First-principles data

| Compound | Symmetry | Functional | Remark | E above hull [meV/atom] | ρ [g/cm3] |
|---|---|---|---|---|---|
| Dy3 N8 Tb5 | R-3m, #166 | r²SCAN | 4f levels left out | 1 | 9.77 |